Calculated properties

Task: estimate the r2SCAN+U result for Fe₃O₅B (space group P2/m).
Answer: Curie Weiss temperature -141 K

Q: What does r2SCAN+rVV10 with HSE06 band edges give for C2/m BiS2(110) on Pnma GeS(100)?
A: The valence offset (film less substrate) is -0.312 eV and the conduction offset (film less substrate) is -0.575 eV.

Task: estimate the r2SCAN result for ZnIrRuY₂ (space group Imm2).
Answer: mean Bader basin volume (Y) 15.4 Å³, mean Bader basin volume (Ru) 24.6 Å³, mean Bader basin volume (Ir) 27.2 Å³ and mean Bader basin volume (Zn) 16.9 Å³

Q: What does r2SCAN+rVV10 give for NaPbMgCl6 (space group P-31c)?
A: The energy above hull is 65 meV/atom, the cohesive energy is 3.21 eV/atom, the density is 3.38 g/cm³ and the formation energy with spin-orbit coupling is -1.636 eV/atom.

Q: What does r2SCAN give for GaY₄TeS₂ (space group P2/m)?
A: The formation energy is -1.7 eV/atom.

Task: estimate the r2SCAN result for Bi₂Pd₇Y (space group I4/mmm).
Answer: states at the Fermi level 0.27 per eV per atom

Q: What does r2SCAN give for AlAgMgBa (space group R3m)?
A: The nearest neighbours (Mg–Ag) is 2.76 Å, the nearest neighbours (Mg–Al) is 2.82 Å and the nearest neighbours (Ba–Ag) is 3.32 Å.

Q: What does r2SCAN give for GaRu₃Ge₂ (space group P4/mmm)?
A: The elastic constant (C11) is 422 GPa, the elastic constant (C12) is 138 GPa, the elastic constant (C13) is 137 GPa, the elastic constant (C33) is 415 GPa, the elastic constant (C44) is 51.4 GPa and the elastic constant (C66) is 57.8 GPa.

Task: estimate the r2SCAN with HSE06 band edges result for crystalline MoPt on amorphous ZrO2 with 4.5 O/nm² between them (remark: a learned potential made the glass; doubtful).
Answer: hole barrier 2.981 eV

Q: What does r2SCAN give for Y₅Si₄ (space group P4₁2₁2)?
A: The bulk modulus is 77 GPa.

Q: What does r2SCAN give for Rh₂Ca₁₃(10-3) (space group P-1) (outermost layer Ca (out of Rh2Ca13), subsurface Ca12Rh2 (out of Rh2Ca13) and Rh2Ca13)?
A: The surface energy is 0.6 J/m2.

Q: What does r2SCAN give for NbCoGa (space group P63/mmc)?
A: The quadrupole coupling size (Co) is 64.0 MHz, the highest NQR line (Co) is 13.7 MHz, the field gradient Vzz (Ga) is 7.16 ×10²¹ V/m², the field gradient's asymmetry (Ga) is 0.04, the quadrupole coupling size (Ga) is 29.6 MHz and the highest NQR line (Ga) is 14.8 MHz.